With r2SCAN+U, we obtain for triclinic CuV2Te2O10 (P-1, no. 2) a Cu-projected spin moment magnitude from a calculation with spin-orbit coupling of 0.73 μ_B.
With r2SCAN+rVV10, we obtain for Rb2NpPuBr8 (P-1) a Np-projected spin moment magnitude from a calculation with spin-orbit coupling of 3.59 μ_B and a Pu-projected spin moment magnitude from a calculation with spin-orbit coupling of 4.62 μ_B.